Simulation summary

Q: What does DFT (LDA) give for ordered La3GeSe1.5S0.5 (C2) (remark: doubtful: it includes the strain energy of another functional's geometry)?
A: The formation energy is -1.70 eV/atom.